First-principles data

CsGaP2 (P212121) by perturbation theory (r2SCAN) → electronic permittivity, as AMSET was given it 6.6
β-digallium triselenide by perturbation theory (r2SCAN) → electronic permittivity, as AMSET was given it 6.9